When orthorhombic ZrPbO3 (#38) is calculated with PET-MAD-S 1.6 (machine-learned potential), the unit-cell volume is 146.4 Å³ and the number of atoms in the cell is 10.